Calculated properties

Hf₃CoAl₃Si₂ [P6̄2m] / r²SCAN (remark: metallic, and in good metals electrons carry most of the heat) / Pugh's ratio B/G: 1.69 / longitudinal sound velocity: 5.50 km s⁻¹ / transverse elastic wave velocity v_t: 3.16 km s⁻¹ / Debye sound velocity v_D: 3.51 km s⁻¹ / Debye temperature: 415 K / κ_ph,min: 1.0 W m-1 K-1
Na2CuMnF8 [C2/m] / r2SCAN+U / Pugh's ratio B/G: 2.69 / longitudinal sound velocity: 4.47 km s⁻¹ / transverse elastic wave velocity v_t: 2.23 km s⁻¹ / Debye sound velocity v_D: 2.50 km s⁻¹ / Debye temperature: 320 K / κ_ph,min: 0.92 W m-1 K-1
MgCo₄O₈ [C2/m] / r2SCAN+U / Pugh's ratio B/G: 1.62 / longitudinal sound velocity: 6.52 km s⁻¹ / transverse elastic wave velocity v_t: 3.80 km s⁻¹ / Debye sound velocity v_D: 4.21 km s⁻¹ / Debye temperature: 580 K / κ_ph,min: 1.7 W m-1 K-1
ScHf₂ [C2/c] / r²SCAN (remark: metallic, and in good metals electrons carry most of the heat) / Pugh's ratio B/G: 1.58 / longitudinal sound velocity: 4.13 km s⁻¹ / transverse elastic wave velocity v_t: 2.42 km s⁻¹ / Debye sound velocity v_D: 2.68 km s⁻¹ / Debye temperature: 282 K / κ_ph,min: 0.62 W m-1 K-1
CuPS₄ [C2/c] / r2SCAN+rVV10 / Pugh's ratio B/G: 2.36 / longitudinal sound velocity: 3.27 km s⁻¹ / transverse elastic wave velocity v_t: 1.70 km s⁻¹ / Debye sound velocity v_D: 1.90 km s⁻¹ / Debye temperature: 196 K / κ_ph,min: 0.45 W m-1 K-1
CoPtO₄ [Fdd2] / r2SCAN+U (remark: metallic, and in good metals electrons carry most of the heat) / Pugh's ratio B/G: 1.78 / longitudinal sound velocity: 6.23 km s⁻¹ / transverse elastic wave velocity v_t: 3.53 km s⁻¹ / Debye sound velocity v_D: 3.93 km s⁻¹ / Debye temperature: 546 K / κ_ph,min: 1.6 W m-1 K-1
Sr₃AlN₃ [P6₃/m] / r²SCAN / Pugh's ratio B/G: 1.68 / longitudinal sound velocity: 5.25 km s⁻¹ / transverse elastic wave velocity v_t: 3.03 km s⁻¹ / Debye sound velocity v_D: 3.36 km s⁻¹ / Debye temperature: 374 K / κ_ph,min: 0.88 W m-1 K-1
La₃CoGe [P2₁/m] / r²SCAN (remark: metallic, and in good metals electrons carry most of the heat) / Pugh's ratio B/G: 3.49 / longitudinal sound velocity: 3.05 km s⁻¹ / transverse elastic wave velocity v_t: 1.39 km s⁻¹ / Debye sound velocity v_D: 1.57 km s⁻¹ / Debye temperature: 155 K / κ_ph,min: 0.36 W m-1 K-1